{"formula": "Li3N(10-10) [P6/mmm] covered by MoC(10-11) [P-6m2], fit 2", "xc": "r2SCAN+rVV10 with HSE06 band edges", "remark": "this method failed a lab check: a barrier's change between two metals on one substrate", "Schottky barrier height for electrons [eV]": 0.0204, "Schottky barrier height for holes [eV]": 1.99}
{"formula": "Ag3(AsO4)2", "sg": "P1", "xc": "r2SCAN meta-GGA", "saturation magnetization [T]": 0.058}
{"formula": "CaLaPd", "sg": "I4mm, No. 107", "case": "inner-shell 3d5/2 electrons of Pd atoms", "xc": "HSE06 hybrid DFT", "binding energy relative to the Fermi level [eV]": 334.30}
{"formula": "Er2O2S", "sg": "P-3m1, No. 164", "xc": "r2SCAN shifted to the HSE06 gap", "remark": "4f levels left out", "photon energy hν at the 1 per micron onset of direct absorption [eV]": 4.79, "calculated excess of the optical onset over the energy gap [eV]": 0.63, "photon energy hν at the 10 per micron onset of direct absorption [eV]": 5.61, "optical absorption coefficient for vertical transitions at a wavelength of 589 nm [per μm]": 0.00, "ideal solar cell efficiency for a 0.5 μm thick absorber with direct absorption only [%]": 0.0}
{"formula": "HfZrTa2Si2", "sg": "Fmm2, No. 42", "xc": "DFT (PBEsol)", "electronic DOS in a window of about ±0.2 eV centered on the Fermi energy [states/eV per atom]": 0.540, "shear modulus (VRH average) [GPa]": 121.3, "Young's modulus (Voigt–Reuss–Hill average) [GPa]": 297.4, "direction-averaged ωp [eV]": 3.996, "ρ × λ (directional average) [10⁻¹⁶ Ω m²]": 14.26, "ν_VRH": 0.226}
{"formula": "Mg31ZnO32", "sg": "Pm-3m, No. 221", "xc": "r2SCAN meta-GGA", "volume per atom [Å³ per atom]": 9}
{"formula": "Ti3Pd5", "sg": "P4/mmm, No. 123", "case": "(001)-plane biaxial strain: -1.5%", "xc": "MEAM (force field)", "minimum optical phonon frequency ω_min at the Γ point (imaginary modes negative) [1/cm]": 80.74}
{"formula": "AgAsS2", "sg": "R-3, No. 148", "xc": "r2SCAN meta-GGA", "band gap pressure coefficient [meV/GPa]": -121, "calculated band gap volume deformation potential [eV]": 3.36, "calculated aV (lowest direct gap) [eV]": 1.91, "incompressibility K [GPa]": 27.7}
{"formula": "C6H10N18O4", "sg": "P2_1/c, No. 14", "xc": "r2SCAN+rVV10", "Bader volume averaged over C sites [Å³]": 7.6, "Bader volume averaged over H sites [Å³]": 2.7, "Bader volume averaged over O sites [Å³]": 16.2, "Bader volume averaged over N sites [Å³]": 12.4}
{"formula": "RbNaAsS3", "sg": "C2/m, No. 12", "xc": "r2SCAN+rVV10", "ΔEf [eV/atom]": -0.9}
{"formula": "Mn2Au10AlIn", "sg": "I4/mmm, No. 139", "case": "↑↓↑↓ spin stacking of (101) planes", "xc": "DFT-LDA", "electronic DOS in a window of about ±0.4 eV centered on the Fermi energy [states/eV per atom]": 0.548, "highest spin magnetic moment among all atomic sites [Bohr magnetons]": 3.950}
{"formula": "TiSb2(101) [I4/mcm] on a TiC(100) [Fm-3m] substrate", "xc": "r2SCAN+rVV10", "W_sep [J m⁻²]": 1.44, "shortest interatomic distance across the interface [Å]": 2.05, "work function difference (TiSb2 minus TiC) [eV]": -0.157}
{"formula": "V6Rh5Pt", "sg": "Immm, No. 71", "xc": "r2SCAN meta-GGA", "volume per atom [Å³ per atom]": 14}
{"formula": "CaSi2B2O8", "sg": "P-1, No. 2", "case": "p-type carriers", "xc": "HSE06+SOC", "Seebeck coefficient S at T = 300 K and doping concentration 1e+18 cm⁻³ [μV K⁻¹]": 651, "Seebeck coefficient S at T = 300 K and doping concentration 1e+19 cm⁻³ [μV K⁻¹]": 453, "Seebeck coefficient S at T = 300 K and doping concentration 1e+20 cm⁻³ [μV K⁻¹]": 255, "Seebeck coefficient S at T = 300 K and doping concentration 1e+21 cm⁻³ [μV K⁻¹]": 73}
{"formula": "Y6BSe3S2", "sg": "C2/m, No. 12", "case": "(10-1) surface plane, top layer Y, then Y4BSe3S2", "xc": "r2SCAN meta-GGA", "surface energy per unit area [J m⁻²]": 0.8}
{"formula": "EuYb2SbBr3", "sg": "P4/mmm, No. 123", "xc": "r2SCAN+rVV10", "shortest Eu–Br bond length [Å]": 3.02, "shortest Yb–Br bond length [Å]": 3.02, "shortest Yb–Sb bond length [Å]": 3.02}